Computed values

| Compound | Space group | Theory | Formation energy relative to the convex hull [meV per atom] | E_coh per atom [eV/atom] | Electronic DOS g(EF) [per eV per atom] | Unrenormalized Sommerfeld coefficient γ0 [mJ/(mol K²)] | ρ [g cm⁻³] |
|---|---|---|---|---|---|---|---|
| YSc₅Pd₄ | P4/mmm | r²SCAN | 65 | 4.76 | 0.78 | 18.4 | 6.12 |